Calculated properties

Within r²SCAN, from the optical spectrum, SnCoGe in F-43m is found to have a plasma frequency of the Drude term of 5.23 eV. Ir2RbB2 in I4/mmm was studied in r²SCAN, from the optical spectrum, where its plasma frequency of the Drude term equals 3.47 eV. Within r²SCAN, from the optical spectrum, GaNi7As2 in I4/mmm is found to have a plasma frequency of the Drude term of 4.18 eV. Within r²SCAN+rVV10, from the optical spectrum, InPt2Sb in P-6m2 is found to have a plasma frequency of the Drude term of 6.68 eV. Within r²SCAN, from the optical spectrum, Pt5Ho2Si2 in P4/mmm is found to have a plasma frequency of the Drude term of 2.92 eV.